Simulation summary

strontium silver antimonide SrAgSb (#194), temperature: 600, bands: hse06, carriers: electrons, doping: 19 by r2SCAN's bands fitted to HSE06's (with spin-orbit coupling) -> Eg used (HSE06+SOC) 0.30 eV